Calculated properties

C40 NbSi2 (P6222), (21-31) surface by PBEsol -> surface formation energy 2.37 J m⁻²
C₁₅H₁₀N₂S (P1̄) by r2SCAN+rVV10 shifted to the HSE06 gap -> photon energy at which the direct absorption coefficient reaches 1 μm⁻¹ 3.57 eV, calculated offset of the absorption onset above the band gap 0.18 eV, photon energy at which the direct absorption coefficient reaches 10 μm⁻¹ 3.67 eV, α at 589 nm (direct transitions only) 0.00 per μm, ideal PCE at 0.5 μm absorber thickness (direct transitions only) 1.0 %
Rb₂Y₂NpSe₆ (C2/m) by r2SCAN+rVV10 -> distance to the convex hull 11 meV per atom, cohesion energy 4.78 eV per atom, theoretical density 4.90 g cm⁻³, formation energy with SOC -1.919 eV per atom
HfZrMoNi (P4mm) by PET-OMat-S (machine-learned potential) -> atomic volume 17.4 Å³/atom
BaZnF₄ (Cmc2₁) by PBEsol -> ε_s 13.4
Na₃B₆O₁₀Br (Pnma) by r²SCAN -> incompressibility 46 GPa
Rh₃Cu (C2/m) by PBEsol+U -> DOS within ~0.4 eV of E_F 1.349 states/eV per atom
HfTiAsP (P63mc), Te substituting for P, 1 in 8 by r2SCAN+rVV10 (remark: doubtful: it includes the strain energy of another functional's geometry) -> energy of substitution 2.35 eV
RbGeSbO₅ (Pna2₁) by r²SCAN -> electron effective mass along c 0.37 m0, m_e* along a 0.40 m0, electron effective mass along the b axis 0.41 m0
Sc₃Fe₂RhGe₃ (Amm2) by r²SCAN -> largest local spin moment inside an integration sphere 2.48 μ_B, energy difference E_non-AM − E_AM between the most stable non-altermagnetic and altermagnetic orders -3.9 meV per magnetic atom
SrCo₂(AsO₄)₂ (R3̄) by r2SCAN+U shifted to the HSE06 gap -> photon energy at which the direct absorption coefficient reaches 1 μm⁻¹ 4.18 eV, calculated offset of the absorption onset above the band gap 0.43 eV, photon energy at which the direct absorption coefficient reaches 10 μm⁻¹ 5.46 eV, α at 589 nm (direct transitions only) 0.00 per μm, ideal PCE at 0.5 μm absorber thickness (direct transitions only) 0.0 %
Cr₂CoC (Pnma) by r²SCAN -> stiffness matrix element C44 81.7 GPa, stiffness matrix element C55 158 GPa, stiffness matrix element C66 153 GPa